Calculated properties

With CHGNet 0.3.0+D3(BJ) (machine-learned potential), we obtain for C7H7NO2S4 [P2_1/c, No. 14] a volume of the conventional unit cell of 995.9 Å³, a number of formula units Z of 4 and a volume per atom of 11.86 Å³. With r2SCAN, we obtain for Al10Ge2O19 [Cmc21] a volume of the conventional unit cell of 1388 Å³, a number of atoms in the cell of 124 and a volume per atom of 11.19 Å³. Calculations on Zr4ZnAlC2 [P-6m2, No. 187] with PBE yield a volume of the conventional unit cell (8 atoms) of 138.7 Å³. With r2SCAN, we obtain for Zr3Au2Al [Fd-3m, No. 227] a volume of the conventional unit cell (Z = 16) of 1889 Å³. Calculations on Ba2RhZn [P6_3/mmc, No. 194] with r2SCAN+rVV10 yield a volume of the conventional unit cell of 280.3 Å³ and a number of atoms in the cell of 8. Calculations on NaHf4Al3C5Sb2 [P6_3/mmc, No. 194] with r2SCAN yield a volume of the conventional unit cell (Z = 2) of 449.1 Å³. With r2SCAN+rVV10, we obtain for tetragonal zirconium oxide a volume of the conventional unit cell of 67.20 Å³ and a number of formula units Z of 2. With HISS+SOC, we obtain for δ-AuSn a volume of the conventional unit cell (Z = 2) of 90.08 Å³ and a volume per atom of 22.52 Å³. With r2SCAN, we obtain for TiPt6Sn [R-3m] a volume of the conventional unit cell (hexagonal axes) of 754.1 Å³ and a number of atoms in the cell of 48. With PBEsol, we obtain for CsLiTa2O6 [P4/mmm] a volume of the conventional unit cell (10 atoms) of 129.5 Å³. Calculations on SrAl2Sb2O7 [R32, No. 155] with r2SCAN yield a volume of the conventional unit cell (hexagonal axes) of 581.0 Å³ and a number of atoms in the cell of 36. Calculations on CsInSb [C2/m, No. 12] with r2SCAN+rVV10 yield a volume of the conventional unit cell (Z = 4) of 448.8 Å³.